Calculated properties

Q: What does r2SCAN+rVV10 give for C8H5BrO4 (P-1)?
A: The second-order elastic constant C45 is 9.4 GPa, the second-order elastic constant C46 is 8.0 GPa and the second-order elastic constant C56 is 6.8 GPa.

Q: What does r2SCAN give for Ba2Cd(BO3)2 (C2/m)?
A: The second-order elastic constant C44 is 19.4 GPa, the second-order elastic constant C55 is 26.6 GPa, the second-order elastic constant C66 is 49.8 GPa, the second-order elastic constant C15 is 11.3 GPa, the second-order elastic constant C25 is 0.6 GPa and the second-order elastic constant C35 is -0.7 GPa.

Task: estimate the r2SCAN+U result for U3O8 (Ama2).
Answer: second-order elastic constant C11 452 GPa, second-order elastic constant C12 11.8 GPa, second-order elastic constant C13 20.2 GPa, second-order elastic constant C22 232 GPa, second-order elastic constant C23 179 GPa and second-order elastic constant C33 314 GPa

Q: What does r2SCAN+rVV10 and r2SCAN give for CdZnTeSe (Cc)?
A: The second-order elastic constant C46 is -0.1 GPa.

Task: estimate the r2SCAN result for MgGa2F6 (C2/c).
Answer: second-order elastic constant C46 3.8 GPa

Task: estimate the r2SCAN+U result for Sr6FeTi3O14 (P4mm).
Answer: second-order elastic constant C11 278 GPa, second-order elastic constant C12 81.2 GPa, second-order elastic constant C13 91.9 GPa, second-order elastic constant C33 264 GPa, second-order elastic constant C44 81.5 GPa and second-order elastic constant C66 99.6 GPa

Q: What does r2SCAN+rVV10 give for Sr2PdSb2 (C2/m)?
A: The second-order elastic constant C46 is -2.6 GPa.

Q: What does r2SCAN give for KCd4V3O12 (Cc)?
A: The second-order elastic constant C46 is 5.0 GPa.

Q: What does r2SCAN give for Y2Pd2Si3 (Cmcm)?
A: The second-order elastic constant C11 is 198 GPa, the second-order elastic constant C12 is 72.0 GPa, the second-order elastic constant C13 is 81.1 GPa, the second-order elastic constant C22 is 239 GPa, the second-order elastic constant C23 is 72.8 GPa and the second-order elastic constant C33 is 239 GPa.

Task: estimate the r2SCAN result for LaIn (P4/mmm).
Answer: second-order elastic constant C11 61.0 GPa, second-order elastic constant C12 30.3 GPa, second-order elastic constant C13 50.8 GPa, second-order elastic constant C33 69.9 GPa, second-order elastic constant C44 37.7 GPa and second-order elastic constant C66 43.4 GPa

Task: estimate the r2SCAN result for Th7Pt3 (P6_3mc).
Answer: second-order elastic constant C11 121 GPa, second-order elastic constant C12 67.0 GPa, second-order elastic constant C13 63.1 GPa, second-order elastic constant C33 117 GPa and second-order elastic constant C44 27.6 GPa

Task: estimate the r2SCAN+rVV10 result for tungsten(IV) telluride (C2/m).
Answer: second-order elastic constant C11 32.6 GPa, second-order elastic constant C12 16.6 GPa, second-order elastic constant C13 21.2 GPa, second-order elastic constant C22 126 GPa, second-order elastic constant C23 43.3 GPa and second-order elastic constant C33 160 GPa

Q: What does r2SCAN give for potassium europium double molybdate (P-1)?
A: The second-order elastic constant C45 is -6.8 GPa, the second-order elastic constant C46 is 2.0 GPa and the second-order elastic constant C56 is -2.4 GPa.

Q: What does r2SCAN give for La2Y3Rh2 (C2/m)?
A: The second-order elastic constant C44 is 22.3 GPa, the second-order elastic constant C55 is 18.6 GPa, the second-order elastic constant C66 is 24.7 GPa, the second-order elastic constant C15 is 2.4 GPa, the second-order elastic constant C25 is -1.8 GPa and the second-order elastic constant C35 is -3.4 GPa.

Q: What does r2SCAN+rVV10 give for Ag2MnSiSe4 (I-42m)?
A: The second-order elastic constant C11 is 68.9 GPa, the second-order elastic constant C12 is 52.9 GPa, the second-order elastic constant C13 is 51.1 GPa, the second-order elastic constant C33 is 75.8 GPa, the second-order elastic constant C44 is 14.1 GPa and the second-order elastic constant C66 is 20.9 GPa.

Q: What does r2SCAN give for MgNiZn11 (C2/m)?
A: The second-order elastic constant C44 is 49.5 GPa, the second-order elastic constant C55 is 29.3 GPa, the second-order elastic constant C66 is 5.6 GPa, the second-order elastic constant C15 is -6.3 GPa, the second-order elastic constant C25 is -3.1 GPa and the second-order elastic constant C35 is 9.3 GPa.